Simulation summary

According to PBEsol+DMFT, the (11-20) surface of NiAgCu3 [R3m] (3.9 Å film) has a maximum long-time d-shell magnetic moment in the paramagnetic phase of 0.640 Bohr magnetons, a maximum equal-time d-shell moment of 1.019 Bohr magnetons and a quasiparticle mass enhancement 1/Z of 2.591.
At the PBEsol+DMFT level, tetragonal MnFeSe2 [#115] (+1.5% [001] uniaxial strain) shows a maximum long-time d-shell magnetic moment in the paramagnetic phase of 2.509 Bohr magnetons and a maximum equal-time d-shell moment of 3.014 Bohr magnetons.